Calculated properties

When NbV2Pd9 in P4/mmm is calculated with DFT-r2SCAN, the plasma frequency is 2.69 eV, the rms Fermi velocity is 2.92 ×10⁵ m/s, the resistivity times mean free path is 26.1 ×10⁻¹⁶ Ω m², the lowest plasma frequency is 2.52 eV, the highest plasma frequency is 2.77 eV and the resistivity times mean free path along best axis is 25.0 ×10⁻¹⁶ Ω m².